DFT results

the Bethe-Salpeter equation for an X-ray absorption spectrum (on r2SCAN's bands) predicts that orthorhombic Bi1 Mg2 O6 V1 (#63) (remark: at one of O's 3 sites) has a σ_abs at the first O K-edge XAS peak (BSE) of 2.93 Mb.